Simulation summary

1. TaAlRu (Pmma): GGA-PBEsol cell volume (Z = 8) 366.4 Å³
2. Cd3Mg2SeTe4 (I-4m2, No. 119): r2SCAN+D3(BJ)-ATM+SOC unit cell volume (20 atoms) 650.7 Å³